Within r²SCAN+D3(BJ), Zr2SiPTe2 (P-4m2) is found to have a unit cell volume (Z = 1) of 134.5 Å³. Within rMS-RPBEl, trigonal MgZnS2 (P3m1) is found to have a cell volume V of 87.25 Å³ and a number of formula units Z of 1. Within r²SCANh, cubic Ba3WO6 (Fm-3m) is found to have a unit-cell volume (40 atoms) of 689.2 Å³. Within PET-OMat-S (machine-learned potential), monoclinic AgInSe2 (C2/m) is found to have a volume of the conventional unit cell (Z = 2) of 230.1 Å³ and a volume per atom of 28.76 Å³. Within r²SCAN+rVV10, C11H11Br2N2Sb (P21/m) is found to have a cell volume V (Z = 2) of 642.1 Å³ and a volume per atom of 11.89 Å³. Within PW91, FeNi (Pm-3m) is found to have a unit cell volume (2 atoms) of 23.36 Å³. TiWGe2Si2 (F222) was studied in PBEsol, where its unit cell volume equals 343.9 Å³ and its number of formula units Z equals 4. triclinic HfTiSe3 (P-1) was studied in r²SCAN+rVV10, where its volume of the unit cell (20 atoms) equals 439.2 Å³ and its volume per atom equals 21.96 Å³. cubic BaCu3O4 (Pm-3n) was studied in LDA, where its volume of the unit cell (Z = 2) equals 191.6 Å³. In5PAsSb3 (R3m) was studied in PET-MAD-S 1.6 (machine-learned potential), where its conventional cell volume (hexagonal axes, 30 atoms) equals 950.1 Å³. Within r²SCAN+SOC, tetragonal Th2Al (I4/mcm) is found to have a unit cell volume of 338.6 Å³ and a number of formula units Z of 4. PtNi3Al4 (P4/mmm) was studied in r2SCAN, where its unit cell volume equals 99.12 Å³ and its number of formula units Z equals 1. tetragonal NbWMo2 (P4/mmm) was studied in LDA, where its cell volume V equals 62.25 Å³ and its number of atoms in the cell equals 4. monoclinic Ag3O4 (P2_1/c) was studied in r2SCAN, where its conventional cell volume equals 182.8 Å³ and its number of atoms in the cell equals 14. Within PBE, monoclinic Ga6AlN7 (C2/m) is found to have a conventional cell volume of 267.2 Å³ and a number of formula units Z of 2. Within HISS, orthorhombic Hf2ZrIn3 (Cmmm) is found to have a unit-cell volume (12 atoms) of 257.7 Å³. Within PBE, orthorhombic Fe2PtPd (Pmmm) is found to have a unit cell volume of 55.80 Å³, a number of atoms in the cell of 4 and a volume per atom of 13.95 Å³. rhombohedral MgSnN2 (R3m) was studied in LAK, where its unit cell volume (hexagonal axes) equals 171.2 Å³ and its number of formula units Z equals 3. cubic Zr6SnSi (Pm-3) was studied in HSE06, where its volume of the conventional unit cell equals 168.9 Å³ and its number of formula units Z equals 1. cubic SrAg2Y (Fm-3m) was studied in rMS-RPBEl, where its unit-cell volume equals 429.2 Å³ and its number of atoms in the cell equals 16. cubic Cs2CaFe(CN)6 (Fm-3m) was studied in r2SCAN, where its cell volume equals 1289 Å³, its number of atoms in the cell equals 64 and its volume per atom equals 20.14 Å³. Within PBE, rhombohedral RbPt2Se3 (R-3m) is found to have a unit cell volume (hexagonal axes, 36 atoms) of 1175 Å³. Within r²SCAN+rVV10, perovskite CsCaH3 is found to have a unit-cell volume (5 atoms) of 95.65 Å³. HgPbF6 (R-3) was studied in r2SCAN, where its cell volume (hexagonal axes) equals 383.8 Å³, its number of atoms in the cell equals 24 and its volume per atom equals 15.99 Å³.